Computed values

- lanthanum yttrium sulfide (La3YS4) [#221]: PET-OMAD-S (machine-learned potential) cell volume (8 atoms) 187.6 Å³
- AlScO3 perovskite [#62]: r2SCAN+rVV10 cell volume 184.4 Å³, number of formula units Z 4
- tantalum niobium oxide (TaNbO5) [#11]: DFT-PBEsol cell volume (14 atoms) 193.6 Å³
- B2 ScCd [Pm-3m]: DFT-PBEsol cell volume (2 atoms) 42.35 Å³
- thallium copper zinc selenide (TlCuZnSe2) [#119]: DFT-r2SCAN cell volume (Z = 2) 224.3 Å³
- silver scandium selenide (AgScSe2) [#122]: DFT-r2SCAN cell volume (16 atoms) 442.4 Å³, volume per atom 27.65 Å³
- Cu4FeGe2S7 [C2]: DFT-r2SCAN cell volume 513.2 Å³, number of formula units Z 2
- Cs2GeClBr5 [#107]: PET-OMat-S (machine-learned potential) cell volume (18 atoms) 672.2 Å³